| Crystal | Symmetry | Method | Cohesion energy [eV per atom] |
|---|---|---|---|
| ZnNa2Ge2Se6 | I4/mcm, tetragonal | DFT-r2SCAN | 3.15 |
| Cs2AgInCl6 double perovskite | Fm-3m | DFT-r2SCAN | 3.13 |